Calculated properties

Q: What does LDA give for rhombohedral ordered Mg0.5Cd0.5S in R3m, No. 160?
A: The calculated largest gap near E_F is 1.424 eV and the calculated E_gap (HOMO-LUMO) is 1.424 eV.

Q: What does r2SCAN give for Fe3GaCd2 in P4/mmm?
A: The net spin moment is 1.36 μB/atom.

Task: estimate the r2SCAN result for orthorhombic Sc3Zn8 in Immm, No. 71.
Answer: mean atoms-in-molecules (AIM) charge on Sc 1.51 e and mean atoms-in-molecules (AIM) charge on Zn -0.57 e

Task: estimate the r2SCAN with HSE06 band edges result for an interstitial hydrogen atom in monoclinic TaVO5 in P21/c, No. 14 (remark: further charges may be stable).
Answer: zero-phonon line (ZPL) for hole capture at q = 0 3.19 eV, structural relaxation energy after a defect of charge 0 captures a hole 0.91 eV, mean phonon energy ħω for hole capture at q = 0 102 meV, lower bound on the Huang–Rhys factor S for hole capture in charge state 0 9.0, classical energy barrier for hole capture by multiphonon emission at charge 0 1.42 eV and PL peak position for radiative hole capture by the 0 charge state 2.28 eV